compound  space group  theory  result
Ti2Co2Pt  #63  r2SCAN  ωp 3.07 eV; √⟨v_F²⟩ 3.45 ×10⁵ m/s; bulk resistivity × electron mean free path 20.2 ×10⁻¹⁶ Ω m²; minimum plasma frequency 1.07 eV; ħω_p (max) 3.88 eV; ρλ product along the best axis 12.7 ×10⁻¹⁶ Ω m²
TaVMo6  #123  r2SCAN  ωp 6.91 eV; √⟨v_F²⟩ 7.56 ×10⁵ m/s; bulk resistivity × electron mean free path 8.49 ×10⁻¹⁶ Ω m²; minimum plasma frequency 6.82 eV; ħω_p (max) 7.07 eV; ρλ product along the best axis 8.18 ×10⁻¹⁶ Ω m²
Ti3Te5  #2  r2SCAN+rVV10  ωp 1.44 eV; √⟨v_F²⟩ 2.09 ×10⁵ m/s; bulk resistivity × electron mean free path 54.5 ×10⁻¹⁶ Ω m²; minimum plasma frequency 1.10 eV; ħω_p (max) 1.76 eV; ρλ product along the best axis 36.6 ×10⁻¹⁶ Ω m²
CsCl-type PdIn  -  r2SCAN  ωp 7.99 eV; √⟨v_F²⟩ 11.8 ×10⁵ m/s; bulk resistivity × electron mean free path 9.08 ×10⁻¹⁶ Ω m²
Mg2Pt4Cu3  C2/m  r2SCAN  ωp 5.22 eV; √⟨v_F²⟩ 6.96 ×10⁵ m/s; bulk resistivity × electron mean free path 13.4 ×10⁻¹⁶ Ω m²; minimum plasma frequency 4.91 eV; ħω_p (max) 5.74 eV; ρλ product along the best axis 11.6 ×10⁻¹⁶ Ω m²
BaLa5Sn3  #193  r2SCAN  ωp 2.22 eV; √⟨v_F²⟩ 2.98 ×10⁵ m/s; bulk resistivity × electron mean free path 32.3 ×10⁻¹⁶ Ω m²; minimum plasma frequency 1.60 eV; ħω_p (max) 3.12 eV; ρλ product along the best axis 17.1 ×10⁻¹⁶ Ω m²
LuNiZn4  #187  r2SCAN  ωp 4.83 eV; √⟨v_F²⟩ 5.37 ×10⁵ m/s; bulk resistivity × electron mean free path 12.5 ×10⁻¹⁶ Ω m²; minimum plasma frequency 4.44 eV; ħω_p (max) 5.52 eV; ρλ product along the best axis 10.2 ×10⁻¹⁶ Ω m²
CaLaZnAl  #216  r2SCAN  ωp 3.54 eV; √⟨v_F²⟩ 5.51 ×10⁵ m/s; bulk resistivity × electron mean free path 23.0 ×10⁻¹⁶ Ω m²
La3Co2Ge4  #12  r2SCAN  ωp 2.01 eV; √⟨v_F²⟩ 2.48 ×10⁵ m/s; bulk resistivity × electron mean free path 33.0 ×10⁻¹⁶ Ω m²; minimum plasma frequency 1.61 eV; ħω_p (max) 2.23 eV; ρλ product along the best axis 27.7 ×10⁻¹⁶ Ω m²
Y3Ni8Pt  R3m  r2SCAN  ωp 2.25 eV; √⟨v_F²⟩ 2.10 ×10⁵ m/s; bulk resistivity × electron mean free path 23.1 ×10⁻¹⁶ Ω m²; minimum plasma frequency 1.87 eV; ħω_p (max) 2.42 eV; ρλ product along the best axis 20.1 ×10⁻¹⁶ Ω m²
Lu3C2H  #71  r2SCAN  ωp 0.51 eV; √⟨v_F²⟩ 2.63 ×10⁵ m/s; bulk resistivity × electron mean free path 563 ×10⁻¹⁶ Ω m²; minimum plasma frequency 0.33 eV; ħω_p (max) 0.67 eV; ρλ product along the best axis 360 ×10⁻¹⁶ Ω m²
CaMgAu2Ga2  #164  r2SCAN  ωp 6.14 eV; √⟨v_F²⟩ 9.32 ×10⁵ m/s; bulk resistivity × electron mean free path 12.8 ×10⁻¹⁶ Ω m²; minimum plasma frequency 3.84 eV; ħω_p (max) 7.02 eV; ρλ product along the best axis 10.1 ×10⁻¹⁶ Ω m²
TiZnInGa  #47  r2SCAN  ωp 4.92 eV; √⟨v_F²⟩ 7.29 ×10⁵ m/s; bulk resistivity × electron mean free path 15.8 ×10⁻¹⁶ Ω m²; minimum plasma frequency 4.68 eV; ħω_p (max) 5.06 eV; ρλ product along the best axis 14.9 ×10⁻¹⁶ Ω m²
Mg3ZnGa2  Cmmm  r2SCAN  ωp 8.96 eV; √⟨v_F²⟩ 13.1 ×10⁵ m/s; bulk resistivity × electron mean free path 8.34 ×10⁻¹⁶ Ω m²; minimum plasma frequency 8.79 eV; ħω_p (max) 9.10 eV; ρλ product along the best axis 7.94 ×10⁻¹⁶ Ω m²
Mn2TiTe4  #12  r2SCAN  ωp 2.16 eV; √⟨v_F²⟩ 3.68 ×10⁵ m/s; bulk resistivity × electron mean free path 42.0 ×10⁻¹⁶ Ω m²; minimum plasma frequency 1.97 eV; ħω_p (max) 2.42 eV; ρλ product along the best axis 33.7 ×10⁻¹⁶ Ω m²
TiSbS2  #166  r2SCAN  ωp 5.30 eV; √⟨v_F²⟩ 6.61 ×10⁵ m/s; bulk resistivity × electron mean free path 12.8 ×10⁻¹⁶ Ω m²; minimum plasma frequency 4.20 eV; ħω_p (max) 5.77 eV; ρλ product along the best axis 11.3 ×10⁻¹⁶ Ω m²
Ca2NiAu  #38  r2SCAN  ωp 3.94 eV; √⟨v_F²⟩ 6.05 ×10⁵ m/s; bulk resistivity × electron mean free path 19.9 ×10⁻¹⁶ Ω m²; minimum plasma frequency 2.89 eV; ħω_p (max) 5.02 eV; ρλ product along the best axis 12.5 ×10⁻¹⁶ Ω m²
CaMnNiAs2  #119  r2SCAN  ωp 3.50 eV; √⟨v_F²⟩ 3.94 ×10⁵ m/s; bulk resistivity × electron mean free path 18.0 ×10⁻¹⁶ Ω m²; minimum plasma frequency 3.29 eV; ħω_p (max) 3.88 eV; ρλ product along the best axis 14.8 ×10⁻¹⁶ Ω m²
Mg2PtSi2  #127  r2SCAN  ωp 3.95 eV; √⟨v_F²⟩ 5.86 ×10⁵ m/s; bulk resistivity × electron mean free path 20.5 ×10⁻¹⁶ Ω m²; minimum plasma frequency 2.80 eV; ħω_p (max) 5.57 eV; ρλ product along the best axis 10.5 ×10⁻¹⁶ Ω m²
YSb2  #12  r2SCAN+rVV10  ωp 4.24 eV; √⟨v_F²⟩ 8.29 ×10⁵ m/s; bulk resistivity × electron mean free path 26.5 ×10⁻¹⁶ Ω m²; minimum plasma frequency 1.64 eV; ħω_p (max) 5.51 eV; ρλ product along the best axis 16.7 ×10⁻¹⁶ Ω m²
La8SiSb5  I-4  r2SCAN+rVV10  ωp 1.96 eV; √⟨v_F²⟩ 2.11 ×10⁵ m/s; bulk resistivity × electron mean free path 28.3 ×10⁻¹⁶ Ω m²; minimum plasma frequency 1.64 eV; ħω_p (max) 2.10 eV; ρλ product along the best axis 24.9 ×10⁻¹⁶ Ω m²
K2GdIrO6  #225  r2SCAN  ωp 1.93 eV; √⟨v_F²⟩ 2.15 ×10⁵ m/s; bulk resistivity × electron mean free path 30.0 ×10⁻¹⁶ Ω m²; degree of spin polarization of the current -76 %
MgAu12Zn6  R-3  r2SCAN  ωp 6.60 eV; √⟨v_F²⟩ 10.1 ×10⁵ m/s; bulk resistivity × electron mean free path 11.9 ×10⁻¹⁶ Ω m²; minimum plasma frequency 6.27 eV; ħω_p (max) 7.23 eV; ρλ product along the best axis 9.94 ×10⁻¹⁶ Ω m²
RhBi4  #125  r2SCAN+rVV10  ωp 4.06 eV; √⟨v_F²⟩ 5.47 ×10⁵ m/s; bulk resistivity × electron mean free path 17.7 ×10⁻¹⁶ Ω m²; minimum plasma frequency 4.03 eV; ħω_p (max) 4.14 eV; ρλ product along the best axis 17.2 ×10⁻¹⁶ Ω m²